{"formula": "Cs₃Ca₂NpSe₆", "sg": "C2/m", "xc": "r²SCAN+rVV10 shifted to the HSE06 gap", "refractive index approximately perpendicular to (001) at a wavelength of 589 nm": 2.48, "real part of the refractive index for E ∥ b at 589 nm": 2.95, "n (λ = 589 nm, E at 9° to a)": 3.29}